According to r²SCAN, ZnMn₆Nb₂Ti₃ in P1̄ has a bulk modulus B_0 of 100 GPa.
At the r²SCAN level, CdMg₁₁Sb₆N₁₈ in P1 shows a bulk modulus B_0 of 125 GPa.
At the r²SCAN level, Pt₃Si in Pnma shows a bulk modulus B_0 of 221 GPa.
At the r2SCAN+rVV10 level, VAgCs₂S₄ in Fddd shows a bulk modulus B_0 of 20 GPa.
According to r²SCAN, Al₂GaInS₆ in C2/c has a bulk modulus B_0 of 27 GPa.
According to r²SCAN, β-FeP₄ has a bulk modulus B_0 of 147 GPa.
According to r²SCAN, Ce2WC2 in P42/mnm has a bulk modulus B_0 of 123 GPa.
At the r²SCAN level, Ti5AlGe3 in P63/mcm shows a bulk modulus B_0 of 135 GPa.
According to r²SCAN, Sb₃O₆B in P1̄ has a bulk modulus B_0 of 25 GPa.
According to r²SCAN, InZrTaO6 in P-31c has a bulk modulus B_0 of 176 GPa.
According to r²SCAN, Ti₆ON₂ in Pnnm has a bulk modulus B_0 of 205 GPa.
According to PET-MAD-S 1.6 (machine-learned potential), BiLiCl₆ in P312 has a bulk modulus B_0 of 16 GPa.